crystal  symmetry  case  method  remark  result  experiment
ZrGeSb  P4/nmm  -  DFT-r2SCAN  -  density 7.46 g/cm³; energy above competing phases 2 meV/atom; cohesive energy 4.69 eV/atom; states at Fermi level 0.32 per eV per atom  -
PdCrIrO6  P-31c  -  DFT-r2SCAN  -  density 8.06 g/cm³  -
Si2O3Cl2  R-3  -  r²SCAN+rVV10  -  density 2.16 g/cm³  -
LiRa2ReO6  Fm-3m  -  DFT-HSE06  -  density 8.673 g/cm³; mean distance to the nearest neighbour 2.131 Å; lattice constant a 8.280 Å; mean distance from the Li site to its 6 nearest neighbours 2.257 Å  -
KAu(SO4)2  C2/c  -  r²SCAN+rVV10  -  density 4.42 g/cm³; energy above competing phases -42 meV/atom; cohesive energy 4.17 eV/atom  -
La4O  Pm-3m  -  DFT-r2SCAN  -  density 6.74 g/cm³; cohesive energy 4.91 eV/atom  -
Nb3W5  Im-3m  biaxially strained by -3.6% in the (001) plane  DFT-r2SCAN  -  density 15.64 g/cm³; mean distance to the nearest neighbour 2.747 Å; shortest distance from W to its first shell of neighbours 2.747 Å; longest distance from W to its first shell of neighbours 2.747 Å; strain normal to the (001) plane 3.365 %  -
W3Ta  R-3m  -  DFT-r2SCAN  -  density 18.65 g/cm³; mean distance to the nearest neighbour 2.766 Å; lattice constant a 4.518 Å; lattice constant c 11.06 Å; mean distance from the Ta site to its 8 nearest neighbours 2.767 Å  -
Bi6SeO12  R-3  -  DFT-r2SCAN  -  density 8.81 g/cm³; energy above competing phases 103 meV/atom; cohesive energy 3.77 eV/atom  -
amorphous Mo57W43  -  -  DFT-r2SCAN  a learned potential made the glass  density 13.657 g/cm³; mean coordination 12.92; mean bond length 2.889 Å; formation energy 0.372 eV/atom  -
amorphous (In2O3)0.319(SnO2)0.333(ZnO)0.278(Ga2O3)0.069  -  -  r²SCAN+rVV10  a learned potential made the glass  density 6.45 g/cm³  -
amorphous (In2O3)0.379(ZnO)0.621  -  -  r²SCAN+rVV10  a learned potential made the glass  density 6.39 g/cm³  -
AlNb2Ir2Te7  Pmn21  no spin  r²SCAN+rVV10  -  density 7.91 g/cm³; cohesive energy 4.63 eV/atom; states at Fermi level 0.286 per eV per atom  -
matlockite-type SrClF  -  -  r²SCAN+rVV10  -  density 4.05 g/cm³; energy above competing phases -63 meV/atom; cohesive energy 5.06 eV/atom  -
GeTeSe  P21/m  -  rev-vdW-DF2  -  density 5.71 g/cm³; energy above competing phases 70 meV/atom; states at Fermi level 0.05 per eV per atom  GeTeSe (β): density = 5.2 g/cm³ (after shock compression)
amorphous Si37Se63  -  -  r²SCAN+rVV10  a learned potential made the glass  density 3.29 g/cm³  -
Y5C  P-3m1  -  DFT-r2SCAN  -  density 4.44 g/cm³; energy above competing phases 3 meV/atom; cohesive energy 4.91 eV/atom; states at Fermi level 0.63 per eV per atom  -
vacancy-ordered double perovskite Rb2TeI6  P4/mnc  -  r²SCAN+rVV10  -  density 4.59 g/cm³  -
amorphous (Al2O3)0.54(La2O3)0.46  -  -  r²SCAN+rVV10  a learned potential made the glass  density 4.83 g/cm³  -
amorphous (HfO2)0.5(ZrO2)0.364(Al2O3)0.091(Ta2O5)0.045  -  -  r²SCAN+rVV10  a learned potential made the glass  density 7.29 g/cm³  -
MnAlB4  I-4m2  -  DFT-r2SCAN  -  density 4.31 g/cm³; energy above competing phases 128 meV/atom; cohesive energy 5.34 eV/atom; states at Fermi level 0.22 per eV per atom  -
Al3NTe3  P4/m  -  r²SCAN+rVV10  -  density 3.60 g/cm³; energy above competing phases 163 meV/atom; cohesive energy 4.06 eV/atom  -
Ti5NbTe8  Pm  -  DFT-PBEsol  -  density 6.99 g/cm³; energy above competing phases 29 meV/atom; states at Fermi level 0.75 per eV per atom  -
NiAgZnBi2  P1  -  r²SCAN+rVV10  -  density 9.46 g/cm³; energy above competing phases 52 meV/atom; cohesive energy 3.02 eV/atom; states at Fermi level 0.26 per eV per atom  -